1. Ir2 Sr1 Zn1 (space group R-3m): PBEsol lowest optical phonon at the zone centre (negative if imaginary) 39.44 cm⁻¹, resistivity from phonons at 300 K (in the basal plane) 45.31 μΩ cm, resistivity from phonons at 300 K (along c) 377.7 μΩ cm, electron-phonon coupling constant λ 0.457, electrons' mean free path at 300 K 5.402 nm
2. (20-1)-oriented Ir4 La3 Mg7 surface (space group C2/m): r2SCAN surface energy 1.04 J/m²
3. CuPd(110) on strontium fluoride (110) (fluorite type): r2SCAN+rVV10 spacing 2.47 Å
4. C20H16CoN6O10 (space group P-1): r2SCAN+rVV10 mean Bader basin volume (Co) 9.7 Å³, mean Bader basin volume (C) 8.4 Å³, mean Bader basin volume (O) 16.7 Å³, mean Bader basin volume (N) 13.8 Å³, mean Bader basin volume (H) 3.6 Å³
5. VIr5 (space group Cmmm), (010) surface, 11.4 Å film: HISS (remark: doubtful: it includes the strain energy of another functional's geometry) surface energy 3.28 J/m²
6. Cu3 Pt1 (space group R-3m), lattice fixed to that of Cu3Ni: PBEsol (remark: without LO-TO splitting) top optical phonon 331 cm⁻¹
7. TlCaVS4 (space group P21/m): r2SCAN+rVV10 shifted to the HSE06 gap computed onset above band gap 0.32 eV, onset of direct absorption at 10 per μm 2.75 eV, direct absorption at 589 nm 0.00 per μm, efficiency of an ideal solar cell 0.5 μm thick by direct absorption 9.4 %
8. Ag2GeSSe2 (space group Cmc21), (100) surface, 6.1 Å film: PBEsol surface energy 0.18 J/m²